{"compound": "C22F14", "space_group": "P21/c", "system": "-2% biaxial strain in the (010) plane", "method": "HSE06+D3", "longest distance from F to its first shell of neighbours [Å]": 1.337, "strain normal to the (010) plane [%]": 3.230}